First-principles data

Calculations on ScCoCuIn in F-43m with r²SCAN yield a per-atom electron population of the occupied In(5s) states of 1.2, an occupied In 5s band center relative to the Fermi level of -6.53 eV, a per-atom electron population of the occupied In(5p) states of 2.9 and an occupied In 5p band center relative to the Fermi level of -2.97 eV.
Calculations on BaAlF6 in R-3m with HSE06 yield a calculated Eg (one spin channel) of 10.94 eV.
Calculations on the Mössbauer signal from 151Eu nuclei in CsEuO2 in P63/mmc with r²SCAN yield a Eu IS vs. EuF3 of 0.9 mm/s.
Calculations on CsMg2Cd2As3 in P4mm with PET-MAD-S 1.6+D3(BJ) (machine-learned potential) yield an atomic volume of 26.7 Å³/atom.
Calculations on Cu2GeSiAs4 in I-4 with r²SCAN yield an elastic stiffness constant C16 of 1.0 GPa.
Calculations on Cu3Cr4(PO4)6 in P-1 with r2SCAN+U yield a ⟨q_Bader⟩(Cu) of 1.35 e, a ⟨q_Bader⟩(Cr) of 1.99 e, a ⟨q_Bader⟩(P) of 3.89 e and a ⟨q_Bader⟩(O) of -1.47 e.
With LDA, we obtain for Sc3BiSe4Cl4 in Cm (remark: doubtful: it includes the strain energy of another functional's geometry) a BiSeCl–ScSeCl mixing energy (P63mc endmembers as reference) of 8.089 meV per atom.
Calculations on ThPd2Si2 in I4/mmm with r²SCAN (remark: metallic, and in good metals electrons carry most of the heat) yield an electronic thermal conductivity from the Wiedemann–Franz law at 300 K of 41 W/m-K, a ratio of bulk modulus to shear modulus of 2.27, a longitudinal wave speed cL of 5.13 km/s, a shear sound velocity of 2.71 km/s, a vm of 3.03 km/s, a Debye temperature θD of 345 K and a theoretical minimum κL of 0.86 W/m-K.